Simulation summary

1. NbCo4Ge3 in I4/mmm: PBEsol+DMFT electronic heat capacity coefficient 38.256 mJ/(mol K²)
2. TaTiN2 in P31m: PBEsol+DMFT electronic heat capacity coefficient 4.716 mJ/(mol K²)
3. Sc2HfRh9 in P4/mmm, no. 123: r²SCAN hull distance 0.0 meV atom⁻¹, cohesive energy 5.97 eV atom⁻¹, D(EF) 0.92 per eV per atom, unenhanced Sommerfeld coefficient γ 26.0 mJ/(mol K²), crystallographic density Dx 11.12 g/cm³, SOC-corrected formation energy -0.686 eV atom⁻¹
4. hafnium tin carbide (Hf2SnC) in R-3m, no. 166: r²SCAN hull distance 65 meV atom⁻¹, cohesive energy 6.67 eV atom⁻¹, D(EF) 0.44 per eV per atom, unenhanced Sommerfeld coefficient γ 4.12 mJ/(mol K²), crystallographic density Dx 11.55 g/cm³, SOC-corrected formation energy -0.769 eV atom⁻¹ [measured: Hf2SnC (P63/mmc): density 11.8 g/cm³ (theoretical density from lattice parameters)]
5. CaYCuSi3 in Fmmm, no. 69: r²SCAN hull distance 18 meV atom⁻¹, cohesive energy 4.68 eV atom⁻¹, D(EF) 0.38 per eV per atom, unenhanced Sommerfeld coefficient γ 5.46 mJ/(mol K²), crystallographic density Dx 3.97 g/cm³
6. CuRhTeO6 in P-31c, no. 163: r²SCAN hull distance 75 meV atom⁻¹, cohesive energy 4.04 eV atom⁻¹, D(EF) 0.42 per eV per atom, unenhanced Sommerfeld coefficient γ 8.82 mJ/(mol K²), crystallographic density Dx 6.63 g/cm³, SOC-corrected formation energy -0.850 eV atom⁻¹
7. TiMoN2 in I41/amd, on the lattice of TiNbN2: PBEsol+DMFT electronic heat capacity coefficient 7.184 mJ/(mol K²)
8. MgIn(BO3)2 in R-3, no. 148: r²SCAN hull distance 119 meV atom⁻¹, cohesive energy 5.66 eV atom⁻¹, D(EF) 0.31 per eV per atom, unenhanced Sommerfeld coefficient γ 7.2 mJ/(mol K²), crystallographic density Dx 4.24 g/cm³
9. Au3In2 with Sn substituted for 4 of the 8 In atoms: r²SCAN volume change relative to the constituent elements 2.43 %, heat of formation (ΔH_form) -0.157 eV/atom, energy relative to competing phases 0.032 eV/atom
10. Sc2PtZn in P4/mmm, no. 123: r²SCAN hull distance 0.0 meV atom⁻¹, cohesive energy 4.69 eV atom⁻¹, D(EF) 0.59 per eV per atom, unenhanced Sommerfeld coefficient γ 5.52 mJ/(mol K²), crystallographic density Dx 8.13 g/cm³, SOC-corrected formation energy -0.883 eV atom⁻¹
11. Ba2MgAu3Ga4 in P-4m2, no. 115: r²SCAN hull distance 80 meV atom⁻¹, cohesive energy 3.30 eV atom⁻¹, D(EF) 0.57 per eV per atom, unenhanced Sommerfeld coefficient γ 13.4 mJ/(mol K²), crystallographic density Dx 8.34 g/cm³, SOC-corrected formation energy -0.577 eV atom⁻¹
12. Y10Sb3Se7 in C2/m, no. 12: r2SCAN+rVV10 hull distance 8 meV atom⁻¹, cohesive energy 5.39 eV atom⁻¹, D(EF) 0.44 per eV per atom, unenhanced Sommerfeld coefficient γ 20.6 mJ/(mol K²), crystallographic density Dx 5.90 g/cm³, SOC-corrected formation energy -1.849 eV atom⁻¹
13. Nb2NiSb in P21/m, no. 11: PBEsol+DMFT electronic heat capacity coefficient 9.504 mJ/(mol K²)
14. Zr2BiTe in P21/c, no. 14: r2SCAN+rVV10 hull distance 60 meV atom⁻¹, cohesive energy 4.98 eV atom⁻¹, D(EF) 0.62 per eV per atom, unenhanced Sommerfeld coefficient γ 5.80 mJ/(mol K²), crystallographic density Dx 8.50 g/cm³, SOC-corrected formation energy -0.717 eV atom⁻¹
15. W3GaAl3Ge2 in C2, no. 5: r²SCAN hull distance 42 meV atom⁻¹, cohesive energy 5.10 eV atom⁻¹, D(EF) 0.26 per eV per atom, unenhanced Sommerfeld coefficient γ 5.49 mJ/(mol K²), crystallographic density Dx 10.45 g/cm³, SOC-corrected formation energy -0.052 eV atom⁻¹
16. orthopyroxene magnesium metagermanate (MgGeO3): r²SCAN heat capacity at 50 K and constant volume 8.0 J/(mol K), heat capacity at 100 K and constant volume 30.5 J/(mol K), heat capacity at 200 K and constant volume 68.0 J/(mol K), heat capacity at 298 K and constant volume 89.0 J/(mol K), heat capacity at 600 K and constant volume 112.5 J/(mol K), heat capacity at 1000 K and constant volume 120.0 J/(mol K)
17. LiBa2ReN4 in P21/m, no. 11: r²SCAN heat capacity at 50 K and constant volume 42.4 J/(mol K), heat capacity at 100 K and constant volume 82.4 J/(mol K), heat capacity at 200 K and constant volume 129.6 J/(mol K), heat capacity at 298 K and constant volume 154.4 J/(mol K), heat capacity at 600 K and constant volume 184.0 J/(mol K), heat capacity at 1000 K and constant volume 193.6 J/(mol K)
18. Ca8In2Si in Immm: r²SCAN hull distance 78 meV atom⁻¹, cohesive energy 2.73 eV atom⁻¹, D(EF) 0.31 per eV per atom, unenhanced Sommerfeld coefficient γ 8.1 mJ/(mol K²), crystallographic density Dx 2.77 g/cm³
19. Nb4V2Ga3N3 in C2/c, no. 15: r²SCAN hull distance 99 meV atom⁻¹, cohesive energy 5.62 eV atom⁻¹, D(EF) 0.42 per eV per atom, unenhanced Sommerfeld coefficient γ 11.9 mJ/(mol K²), crystallographic density Dx 7.52 g/cm³
20. sodium trititanate (Na2Ti3O7) in P21/m, no. 11: r²SCAN vib. entropy (50 K) 14 J/(mol K), vib. entropy (100 K) 58 J/(mol K), vib. entropy (200 K) 155 J/(mol K), vib. entropy (298 K) 238 J/(mol K), vib. entropy (600 K) 416 J/(mol K), vib. entropy (1000 K) 562 J/(mol K) [measured: standard entropy 234 J/(mol K) (298 K)]
21. Ti2WCo3Ge3 in Amm2, (010) surface, 5.2 Å film: PBEsol+DMFT electronic heat capacity coefficient 47.763 mJ/(mol K²)
22. Ti8C2N3 in R-3m, no. 166, element: Ti: r2SCAN, harmonic, at constant volume harmonic heat capacity at 298 K by r2SCAN 240 J/(mol K)
23. EuGa2Si2O8 in P-3: r²SCAN hull distance 1 meV atom⁻¹, cohesive energy 5.81 eV atom⁻¹, D(EF) 0.08 per eV per atom, unenhanced Sommerfeld coefficient γ 2.6 mJ/(mol K²), crystallographic density Dx 4.28 g/cm³
24. Ra2MgReO6 in Fm-3m, no. 225: r²SCAN hull distance 0.0 meV atom⁻¹, cohesive energy 5.53 eV atom⁻¹, D(EF) 0.37 per eV per atom, unenhanced Sommerfeld coefficient γ 8.7 mJ/(mol K²), crystallographic density Dx 9.09 g/cm³, SOC-corrected formation energy -2.603 eV atom⁻¹